| compound | space group | method | result |
|---|---|---|---|
| WS2, doped with 10^18 cm⁻³ Nb, grown at 900 °C with anion share 0.95 | - | Our DFT code (r2SCAN) | log10 p (cm^-3) 17.55; acceptor level EA 0.110 eV; log₁₀(solubility/cm⁻³) 20.65; dopant chemical potential relative to saturation -1.22 eV |
| KTaCl6 | C2/c | r2SCAN+rVV10 | density 3.46 g/cm3; E_hull (compound itself excluded from the hull) -29 meV/atom; atomisation energy per atom 4.01 eV/atom |
| HO–Si(NH)–S–Si–OH dimers | - | VASP (PBE, initial state) | core-level shift (CLS) of O 1s 0.23 eV; Si 2p core-level shift of the left atom 0.68 eV; Si 2p chemical shift for the right-hand atom 0.85 eV |
| Cu2TiO3 | Cm | HSE | calculated Eg (direct) 2.57 eV; density 5.25 g/cm3; E_hull (compound itself excluded from the hull) 37 meV/atom |